compound & space group & functional & absorption threshold for vertical transitions at α = 1 μm⁻¹ [eV] & calculated absorption onset relative to the band gap [eV] & absorption threshold for vertical transitions at α = 10 μm⁻¹ [eV] & absorption coefficient at 589 nm from direct transitions [per μm] & ideal solar cell efficiency η (thickness L = 0.5 μm, direct absorption) [%] \\
\hline
C$_{12}$H$_{19}$O$_4$P & P2$_1$, No. 4 & r²SCAN+rVV10 shifted to the HSE06 gap & 5.54 & 0.02 & 5.55 & 0.00 & 0.0 \\
kieserite-type MgSeO$_4$·H$_2$O & - & r²SCAN shifted to the HSE06 gap & 6.70 & 0.82 & 7.08 & 0.00 & 0.0 \\
C$_3$H$_9$IN$_6$O & P$\bar{1}$, No. 2 & r²SCAN+rVV10 shifted to the HSE06 gap & 4.68 & 0.03 & 4.76 & 0.00 & 0.0 \\
Li$_2$Co(PO$_4$)F & Pnma, No. 62 & r²SCAN+U shifted to the HSE06 gap & 5.13 & 0.27 & 6.17 & 0.00 & 0.0 \\
GeO2 & Cc & r²SCAN shifted to the HSE06 gap & 6.06 & 0.51 & 6.42 & 0.00 & 0.0 \\
Li3VF6 & C2/c & r²SCAN+U shifted to the HSE06 gap & 7.11 & 3.47 & 7.21 & 0.00 & 0.2 \\
C$_4$H$_{12}$Co$_2$N$_2$O$_8$P$_2$ & P$\bar{1}$, No. 2 & r²SCAN+U+rVV10 shifted to the HSE06 gap & 5.25 & 0.11 & 6.45 & 0.00 & 0.0 \\
Co$_2$V$_2$O$_5$(SeO$_3$)$_2$ & P2$_1$/m, No. 11 & r²SCAN+U shifted to the HSE06 gap & 3.09 & 0.27 & 3.79 & 0.00 & 4.2 \\
Zn$_2$Mn(PO$_4$)$_2$ & P2$_1$/c, No. 14 & r²SCAN+U shifted to the HSE06 gap & 6.00 & 1.57 & 7.03 & 0.00 & 0.0 \\
CrH2P3O10·2H2O & P2/c & r²SCAN+U+rVV10 shifted to the HSE06 gap & 5.56 & 0.16 & 7.09 & 0.00 & 0.0 \\
C$_2$O$_3$F$_6$ & P$\bar{1}$, No. 2 & r²SCAN+rVV10 shifted to the HSE06 gap & 7.44 & 0.04 & 8.36 & 0.00 & 0.0 \\
C$_2$H$_2$KN$_5$O$_2$ & P2$_1$/c, No. 14 & r²SCAN+rVV10 shifted to the HSE06 gap & 5.41 & 0.01 & 5.41 & 0.00 & 0.0 \\
KNaMgO$_2$ & C2/c, No. 15 & r²SCAN shifted to the HSE06 gap & 4.35 & 0.13 & 5.18 & 0.00 & 0.0 \\
(H$_5$O$_2$)$_2$(SeO$_4$) & P$\bar{4}$2$_1$c, No. 114 & r²SCAN+rVV10 shifted to the HSE06 gap & 7.41 & 0.91 & 7.66 & 0.00 & 0.0 \\
K$_2$B$_4$O$_7$ (potassium tetraborate) & P$\bar{1}$, No. 2 & r²SCAN shifted to the HSE06 gap & 7.42 & 0.77 & 8.56 & 0.00 & 0.0 \\